DFT results

* IrMnP in F-43m: r2SCAN meta-GGA crystal density 10.86 g/cm^3, E_hull (compound itself excluded from the hull) 184 meV atom⁻¹, E_coh per atom 5.03 eV/atom, DOS(EF) 0.58 per eV per atom
* indium(II) telluride-II: r2SCAN meta-GGA crystal density 6.66 g/cm^3, E_hull (compound itself excluded from the hull) 90 meV atom⁻¹, E_coh per atom 2.72 eV/atom, DOS(EF) 0.46 per eV per atom; vs experiment: InTe (I4/mcm): density = 6.29 g/cm³ (298 K)
* GaNaSe2 in Pna21, NSP calculation: DFT (PBE) crystal density 3.70 g/cm^3, E_coh per atom 3.09 eV/atom
* rock salt lutetium monobismuthide: r2SCAN meta-GGA crystal density 10.69 g/cm^3, E_coh per atom 4.22 eV/atom, DOS(EF) 0.111 per eV per atom
* Li5Mn2O2F8 in P1: r²SCAN+U crystal density 3.11 g/cm^3, E_hull (compound itself excluded from the hull) 113 meV atom⁻¹
* Li2TlN in Fm-3m: r2SCAN meta-GGA crystal density 7.11 g/cm^3, DOS(EF) 0.01 per eV per atom
* B3H13Mg2 in C2: r2SCAN meta-GGA crystal density 0.58 g/cm^3, E_hull (compound itself excluded from the hull) 11 meV atom⁻¹, E_coh per atom 3.15 eV/atom
* Tl2S (dithallium sulfide) in P-3: r²SCAN+rVV10 crystal density 8.43 g/cm^3, E_hull (compound itself excluded from the hull) -84 meV atom⁻¹, E_coh per atom 3.01 eV/atom; vs experiment: Tl2S (R-3): density = 8.4 g/cm³, cohesive energy = 2.52 eV per atom (heats of formation)
* Cr5Mg2S7 in P1: r2SCAN meta-GGA crystal density 3.74 g/cm^3, E_hull (compound itself excluded from the hull) 64 meV atom⁻¹, E_coh per atom 4.02 eV/atom, DOS(EF) 0.12 per eV per atom
* S2ThY in P4/mmm: r2SCAN meta-GGA crystal density 7.13 g/cm^3, E_hull (compound itself excluded from the hull) 36 meV atom⁻¹, E_coh per atom 6.11 eV/atom, DOS(EF) 0.56 per eV per atom
* Ni2Si2Sr in I4/mmm: DFT (PBE) crystal density 5.15 g/cm^3, E_hull (compound itself excluded from the hull) 5 meV atom⁻¹, E_coh per atom 4.61 eV/atom, DOS(EF) 0.62 per eV per atom
* beta-manganous sulfide in F-43m: r2SCAN meta-GGA crystal density 3.40 g/cm^3, E_hull (compound itself excluded from the hull) -99 meV atom⁻¹, E_coh per atom 4.21 eV/atom; vs experiment: density = 3.289 g/cm³ (β); MnS (Fm-3m): cohesive energy = 773 kJ/mol (heats of formation)
* Ge2LiMn5 in I-42d: r2SCAN meta-GGA crystal density 6.39 g/cm^3, E_coh per atom 3.35 eV/atom, DOS(EF) 0.383 per eV per atom
* Na6CuPd2O6 in C2/m: r2SCAN meta-GGA crystal density 4.25 g/cm^3, E_hull (compound itself excluded from the hull) -2 meV atom⁻¹, E_coh per atom 3.61 eV/atom
* GaMnO6Sr2 in Fm-3m: r2SCAN meta-GGA crystal density 5.77 g/cm^3, E_hull (compound itself excluded from the hull) 89 meV atom⁻¹, E_coh per atom 5.09 eV/atom, DOS(EF) 0.44 per eV per atom
* Ca3EuO4 in P4/mmm: r2SCAN meta-GGA crystal density 4.83 g/cm^3, E_hull (compound itself excluded from the hull) 31 meV atom⁻¹, E_coh per atom 5.61 eV/atom, DOS(EF) 0.10 per eV per atom
* K2Co(SeO4)2·2H2O in P-1: r²SCAN+U crystal density 3.21 g/cm^3, E_hull (compound itself excluded from the hull) -26 meV atom⁻¹
* Ag3SbTe4 in I-42m: r2SCAN meta-GGA crystal density 5.97 g/cm^3, E_coh per atom 2.58 eV/atom, DOS(EF) 0.10 per eV per atom
* KNOSi in Pca21: r2SCAN meta-GGA crystal density 2.99 g/cm^3, E_hull (compound itself excluded from the hull) -51 meV atom⁻¹, E_coh per atom 5.17 eV/atom
* Ag3Ir in Pm-3m: DFT (PBEsol) crystal density 13.52 g/cm^3, average nearest-neighbor distance ⟨dNN⟩ 2.819 Å, cell parameter a 3.987 Å, average nearest-neighbor distance around Ir (CN = 12) 2.819 Å, average nearest-neighbor distance around Ag (CN = 12) 2.819 Å
* PdZr in Cmcm: r2SCAN meta-GGA crystal density 8.63 g/cm^3, E_hull (compound itself excluded from the hull) -20 meV atom⁻¹, E_coh per atom 5.58 eV/atom, DOS(EF) 0.51 per eV per atom
* Al4SSe3 in P3m1: PBE+D3(BJ) crystal density 3.295 g/cm^3, average nearest-neighbor distance ⟨dNN⟩ 2.420 Å, cell parameter a 3.688 Å, unit-cell parameter c 16.12 Å, average distance from the Al site to its 4 nearest neighbors 2.456 Å
* ThTe2 (thorium ditelluride) in P4/nmm: r²SCAN+rVV10 crystal density 8.35 g/cm^3, E_coh per atom 5.09 eV/atom
* TlLuSe2 in R-3m: r²SCAN+rVV10 crystal density 8.09 g/cm^3, E_hull (compound itself excluded from the hull) -74 meV atom⁻¹, E_coh per atom 4.61 eV/atom